DFT results

Ge8 S1 Se7 (#2) / r²SCAN+rVV10 / cell volume V 747.5 Å³ / number of formula units Z 2
Hf6CO2 (P-31m) / MACE-MPA-0 (machine-learned potential) / cell volume V (9 atoms) 141.0 Å³
La1 O6 Sc3 (#146) / r²SCAN / cell volume V (hexagonal axes, Z = 3) 381.0 Å³
Cu1 In1 Mn2 Te4 (#121) / GGA-PBEsol / cell volume V 465.4 Å³ / number of atoms in the cell 16